## Mg₄PtAu (P4/mmm)
r2SCAN results
interband ε2 (3 eV): 4.0
interband ε2 (5 eV): 2.7

## amorphous Al61Y39 oxide
r2SCAN+rVV10 results
remark: a learned potential made the glass
density: 4.034 g/cm³
Young's modulus: 122 GPa
mean coordination of the cations: 5.23
mean bond length: 2.045 Å
formation energy: -3.48 eV/atom

## CsIr(SO₄)₂ (C2/m)
r2SCAN shifted to the HSE06 gap results
onset of direct absorption at 1 per μm: 4.17 eV
calculated onset above band gap: 0.51 eV
onset of direct absorption at 10 per μm: 6.13 eV
direct absorption at 589 nm: 0.00 per μm
efficiency of an ideal solar cell 0.5 μm thick by direct absorption: 0.0 %

## NiB/4H-SiC(0001) metal-semiconductor junction
r2SCAN with HSE06 band edges results
remark: this method failed its lab check
electron barrier: 1.93 eV
hole barrier: 1.20 eV

## AgBi₂S₃Cl (P2₁/m), electrons as charge carriers
r2SCAN + spin-orbit coupling results
remark: The undoped crystal's own electrons and holes change the coefficient by 10 μV/K or more up to 10¹⁹ per cm³ at 900 K, and the second set's often at heavier doping and lower temperature too. Those values hang on the gap, and on giving electrons and holes the same relaxation time. r2SCAN usually makes a gap too narrow. HSE06 gives these bands a gap of 1.16 eV
Seebeck coefficient at 900 K (doping 1e+18 per cm³): -57 μV/K
Seebeck coefficient at 900 K (doping 1e+19 per cm³): -371 μV/K
Seebeck coefficient at 900 K (doping 1e+20 per cm³): -228 μV/K
Seebeck coefficient at 900 K (doping 1e+21 per cm³): -85 μV/K

## La₂YFeSn (P4/mmm)
r2SCAN results
shear modulus: 37.3 GPa
Young's modulus: 91.8 GPa
Poisson ratio: 0.23
density: 6.52 g/cm³
hydrostatic bulk modulus: 57.1 GPa
universal anisotropy index: 0.07

## MgPd₉Sn₂ (P4/mmm)
r2SCAN results
states at Fermi level with spin-orbit coupling: 0.64 per eV per atom

## IrAl₆Si₂ (P-62m)
r2SCAN results
lattice constant a: 6.665 Å
lattice constant c: 3.724 Å
density: 4.756 g/cm³
mean distance to the nearest neighbour: 2.530 Å

## Sr₃CoInO₆ (R-3c)
r2SCAN+U results
isochoric specific heat at 298 K: 0.420 J/(g K)

## Rb₂FeO₄ (Pnma)
r2SCAN+U results
electron mass (along b): 3.1 m_e
electron mass (along c): 7.7 m_e

## Be₃ZnSeTe₃ (R3m)
PET-OMAD-S (machine-learned potential) results
remark: without LO-TO splitting
highest zone-center phonon frequency: 530 cm-1

## LaLiBi₂ (P4/nmm), in the LaPdBi₂ lattice
vdW-DF-cx results
density of states within about 0.2 eV of the Fermi level: 0.288 states/eV per atom